## CaSO3 (space group Pnma, #62)
r2SCAN results
volume of the conventional unit cell: 276.8 Å³
number of atoms in the cell: 20

## Cr8PaTiSn7As7O48 (space group P1, #1)
r2SCAN+U results
volume of the conventional unit cell: 758.9 Å³
number of atoms in the cell: 72

## Cs5AgSb2 (space group R-3m, #166)
r2SCAN+rVV10 results
volume of the conventional unit cell (hexagonal axes): 1073 Å³
number of formula units Z: 3

## Sn2GeTe3 (space group P31, #144)
r2SCAN results
volume of the conventional unit cell (Z = 3): 567.7 Å³

## CuSnO2 (space group P4/nmm, #129)
LDA results
volume of the conventional unit cell (Z = 2): 110.6 Å³

## ZrSn3TeS7 (space group Pm, #6)
r2SCAN+D3(BJ) results
volume of the conventional unit cell (12 atoms): 293.5 Å³

## LuZr4In (space group Cmmm, #65)
HSE06 results
volume of the conventional unit cell (Z = 2): 290.3 Å³

## OsBe4Si (space group F-43m, #216)
r2SCAN results
volume of the conventional unit cell (24 atoms): 216.0 Å³

## HfPdP (space group P-62m, #189)
r2SCAN results
volume of the conventional unit cell (9 atoms): 141.4 Å³
volume per atom: 15.71 Å³

## Hg4SSe3 (space group Cm, #8)
HSE06 results
volume of the conventional unit cell: 457.6 Å³
number of formula units Z: 2

## SnP2O6F2 (space group P-3, #147)
SevenNet-0+D3(BJ) (machine-learned potential) results
volume of the conventional unit cell: 153.8 Å³
number of atoms in the cell: 11

## LaMg11Hg (space group C2/m, #12)
BEEF-vdW results
volume of the conventional unit cell: 628.7 Å³
number of atoms in the cell: 26
volume per atom: 24.18 Å³

## Zr8O3 (space group I4/mmm, #139)
r2SCAN results
volume of the conventional unit cell (22 atoms): 379.1 Å³

## Cs3KAg2Sb2 (space group Pm, #6)
r2SCAN results
volume of the conventional unit cell (8 atoms): 324.6 Å³
volume per atom: 40.58 Å³

## AlIn3P4 (space group P-43m, #215)
MS2 results
volume of the conventional unit cell: 193.5 Å³
number of atoms in the cell: 8

## YTh4S5 (space group I4/m)
r2SCAN results
volume of the conventional unit cell: 460.2 Å³
number of atoms in the cell: 20
volume per atom: 23.01 Å³